{"formula": "PaNa3Ge2Se6", "sg": "C2/m, #12", "xc": "r²SCAN+rVV10", "mean Bader charge (Na) [e]": 0.85, "mean Bader charge (Pa) [e]": 2.14, "mean Bader charge (Ge) [e]": 0.79, "mean Bader charge (Se) [e]": -1.05}
{"formula": "SnPtMgCa", "sg": "Amm2, #38", "xc": "r2SCAN", "mean Bader charge (Ca) [e]": 1.38, "mean Bader charge (Mg) [e]": 1.46, "mean Bader charge (Pt) [e]": -2.37, "mean Bader charge (Sn) [e]": -0.46}
{"formula": "La2Te2S", "sg": "Ibam, #72", "xc": "r²SCAN+rVV10", "mean Bader charge (La) [e]": 1.82, "mean Bader charge (Te) [e]": -1.20, "mean Bader charge (S) [e]": -1.24}
{"formula": "Ga2Ir2Y", "sg": "I4/mmm, #139", "xc": "r2SCAN", "mean Bader charge (Y) [e]": 1.86, "mean Bader charge (Ir) [e]": -1.46, "mean Bader charge (Ga) [e]": 0.52}
{"formula": "Cu2ScCaSi2", "sg": "P-3m1, #164", "xc": "r2SCAN", "mean Bader charge (Ca) [e]": 1.41, "mean Bader charge (Sc) [e]": 1.55, "mean Bader charge (Cu) [e]": -0.56, "mean Bader charge (Si) [e]": -0.92}
{"formula": "Ag2BaSiTeS3", "sg": "Cm, #8", "xc": "r²SCAN+rVV10", "mean Bader charge (Ag) [e]": 0.33, "mean Bader charge (Ba) [e]": 1.50, "mean Bader charge (Si) [e]": 2.37, "mean Bader charge (Te) [e]": -0.73, "mean Bader charge (S) [e]": -1.27}
{"formula": "Zn2Ni5Sb", "sg": "I4/mmm, #139", "xc": "r2SCAN", "mean Bader charge (Ni) [e]": -0.15, "mean Bader charge (Zn) [e]": 0.23, "mean Bader charge (Sb) [e]": 0.31}
{"formula": "Ni15Fe4Ta", "sg": "P4/mmm, #123", "xc": "r2SCAN", "mean Bader charge (Ta) [e]": 1.35, "mean Bader charge (Fe) [e]": 0.53, "mean Bader charge (Ni) [e]": -0.23}